Simulation summary

Compound; Symmetry; Theory; Compressive thermal stress along a per unit temperature rise in a fixed cell at 300 K [MPa/K]; Thermal pressure slope ∂Pth/∂T along b at 300 K [MPa/K]; Thermal pressure coefficient along the c axis at 300 K [MPa/K]
Sc3SnO; P4/mbm, #127; r2SCAN meta-GGA; 4.3; 4.3; 2.2
LaMn2Ge2; I4/mmm, #139; r2SCAN meta-GGA; 2.8; 2.8; 3.2
Bi2GeO5; Cmc21; r2SCAN meta-GGA; 2.1; 2.1; 1.7
wurtzite ZnTe; P63mc; r2SCAN+rVV10; 1.2; 1.2; 1.3
tetragonal MoSi2; -; r2SCAN meta-GGA; 4.0; 4.0; 4.9
α-Ta5Si3; -; r2SCAN meta-GGA; 3.9; 3.9; 4.1